r2SCAN gives Ti2Mo2C3 (C2/m) (+0.75% biaxial strain in the (001) plane) a DOS near EF (about ±0.2 eV) of 0.372 states/eV per atom, an E_strained − E_unstrained of 1.980 meV/atom and a mean in-plane stress (negative in compression) of 3.590 GPa.
dielectric-dependent PBE0 predicts that a-Ca0.6Si0.4O1.4 in contact with 4H-SiC (remark: a learned potential made the glass) has a theoretical band gap of the dielectric of 6.775 eV.
r2SCAN+rVV10 gives Zr3Te2 (I4/mmm) a principal component of the electric field gradient at the tellurium site of 5.75 ×10²¹ V/m² and an EFG asymmetry parameter η at the Te site of 0.00.
r2SCAN gives Ta4Cr2Ge3C3 (C2/c) a 5d-projected electron count per Ta site in the occupied bands of 3.9, an occupied Ta 5d band centre relative to EF of -3.79 eV, a 3d-projected electron count per Cr site in the occupied bands of 5.0, an occupied Cr 3d band centre relative to EF of -2.54 eV, a 4s-projected electron count per Ge site in the occupied bands of 1.4 and an occupied Ge 4s band centre relative to EF of -9.26 eV.
HSE06 predicts that CuCdVO4 (Cmcm) has a high-frequency relative permittivity of 4.77, an optical refractive index of 2.18, a linear birefringence of 0.278, a below-bandgap Fresnel reflectance of 0.138 and an electronic dipole polarizability of 11.6 Å³ per formula unit.
r2SCAN gives Sc2TaAg (P4/mmm) an unscreened Drude plasma energy of 4.19 eV, a minimum principal-axis bare plasma energy ħω_p,min of 3.66 eV, a lowest bulk plasmon energy of 13.51 eV, a plasmonic quality factor −ε1/ε2 at 633 nm of 0.27, an opaque-surface solar absorptance α_sol of 39 % and a visible light transmittance of a 10 nm film of 25 %.
r2SCAN gives Sr2Ir3ZnSn4 (P-4m2) a Zn quadrupolar coupling constant CQ (absolute value) of 1.37 MHz and a highest nuclear quadrupole resonance frequency of zinc of 0.411 MHz.
r2SCAN predicts that orthorhombic zinc tin nitride (Pna2_1) has a lattice thermal conductivity along the most conductive direction at room temperature (BTE, r2SCAN) of 46.81 W/(m·K) and a r2SCAN isotope effect P = (κ_pure − κ_nat)/κ_nat on the lattice thermal conductivity at room temperature of 16.5 %.
r2SCAN gives Mn3SnC (Pm-3m) (remark: without LO-TO splitting) a highest optical phonon frequency at Γ of 555 1/cm.
LDA gives AuBiOTe (P4/nmm) a DOS near EF (about ±0.2 eV) of 0.083 states/eV per atom.
r2SCAN predicts that FeCo2Pt3 (Cmmm) has a minimum Co–Co interatomic distance of 2.60 angstrom, a nearest-neighbour Fe–Co distance of 2.62 angstrom, a nearest-neighbour Fe–Pt distance of 2.62 angstrom and a nearest-neighbour Co–Pt distance of 2.63 angstrom.
r2SCAN gives SrRhIrGa2 (P4/nmm) a single-crystal elastic constant C11 of 169 GPa, a single-crystal elastic constant C12 of 77.0 GPa, a single-crystal elastic constant C13 of 98.7 GPa, a single-crystal elastic constant C33 of 160 GPa, a single-crystal elastic constant C44 of 39.2 GPa and a single-crystal elastic constant C66 of 39.5 GPa.